r²SCAN gives the (101) chalcopyrite MgGeAs2 surface (terminated by a half-occupied layer of As over Mg, from the bulk band edges) a surface EA of 3.41 eV.
HSE predicts that the (010) Al3In2P3As2 surface (space group No. 8) (film thickness 8.1 Å) has a surface EA of 3.92 eV.
r2SCAN+rVV10 gives the (10-2) triclinic NbS3 surface (terminated by S over a half-occupied layer of S and S, from the bulk band edges) a surface EA of 4.50 eV.
HSE gives the (10-3) C14H10Li2O6 surface (space group No. 14) (terminated by H (out of C2H2O) over H (out of C2H2), C (out of C2H2O4), a half-occupied layer of C2H2, C, O (out of C2H2O), LiC, C2H2 (out of C2H2O), C4H4O4 (out of C6H6O4), C, C2HO (out of C2H2O) and LiC, from the bulk band edges) a surface EA of 3.69 eV.
r²SCAN gives the (11-1) surface of Ba5Nb2O9(O2) (space group C2/c) (ending in O over Ba3O4, from the bulk band edges) a surface EA of 0.37 eV.
HSE predicts that the (0001) HfMgO3 surface (space group No. 148) (terminated by Mg over 3 O, from the bulk band edges) has a surface EA of 0.02 eV.
GGA-PBEsol gives the (110) AgScBaS2Se surface (space group No. 63) (film thickness 11.5 Å) a surface EA of 3.26 eV.
r²SCAN gives the (100) surface of CaMg(AsO4)F (space group C2/c) (ending in O over O and CaMgAsF, from the bulk band edges) a surface EA of 2.74 eV.
HSE predicts that the (112) Zr3SiO8 surface (space group No. 121) (terminated by O over O and 2 O, from the bulk band edges) has a surface EA of 2.41 eV.
r2SCAN+U predicts that the (100) surface of Ba2FeO3F (space group P4/nmm) (ending in Ba2FeO3F over Ba2FeO3F, from the bulk band edges) has a surface EA of 1.12 eV.
HSE gives the (101) surface of CdGeN2 (space group I-42d) (ending in half a plane of N over Cd, from the bulk band edges) a surface EA of 3.56 eV.
r²SCAN predicts that the (20-1) surface of Cu2Al2TeSe3 (space group C2) (ending in Cu over Se, from the bulk band edges) has a surface EA of 3.75 eV.
r2SCAN+rVV10 gives the (010) K2Na(CO3)(HCO3)·2H2O surface (space group No. 62) (terminated by K over O, from the bulk band edges) a surface EA of -0.08 eV.
r²SCAN gives the (111) PbSr2O4 surface (space group No. 55) (terminated by 2 O over Sr, from the bulk band edges) a surface EA of 2.97 eV.
HSE12 gives the (001) surface of MgH2OCl2 (space group Pnma) (5.6 Å film) a surface EA of 1.36 eV.
r2SCAN+U predicts that the (110) surface of BaCoF5 (space group P212121) (ending in half a plane of F over F, F, 2 F and BaCoF2, from the bulk band edges) has a surface EA of 5.98 eV.
r²SCAN predicts that the (001) AgLaOS surface (space group No. 129) (terminated by a half-occupied layer of Ag over S, from the bulk band edges) has a surface EA of 3.58 eV.
r2SCAN+rVV10 gives an ultrathin sheet of NiPt3O8 (space group No. 166) (thickness 1 layer) a surface EA of 6.45 eV.
r2SCAN+rVV10 predicts that the (101) C9H7NaO7 surface (space group No. 2) (terminated by O over H, from the bulk band edges) has a surface EA of 3.32 eV.
r²SCAN predicts that the (10-14) Al2Se3O12 surface (space group No. 148) (terminated by O over O and AlO, from the bulk band edges) has a surface EA of 4.24 eV.
GAM gives the (010) Au2RbAsS4 surface (space group No. 23) (film thickness 11.8 Å) a surface EA of 3.86 eV.
BEEF-vdW predicts that the (100) surface of MgZnO2 (space group Pna21) (8.5 Å film) has a surface EA of 3.74 eV.
HSE gives the (107) Bi2Sr3BaO surface (space group No. 107) (terminated by Bi over Ba, Sr, O (out of SrO) and Sr, from the bulk band edges) a surface EA of 2.08 eV.
HSE predicts that the (101) surface of SnGe2Si (space group I-42d) (ending in Sn over Ge, from the bulk band edges) has a surface EA of 3.47 eV.